[r²SCAN+rVV10] CdCl2(0001)/Ge(111): interfacial work of separation = 0.324 J m⁻², minimum interfacial distance = 3.64 angstrom, interface dipole = -0.125 eV
[r²SCAN+U] calcium cobalt rhodium oxide Ca6Co3RhO12 (space group P-1): spontaneous magnetization = 0.18 T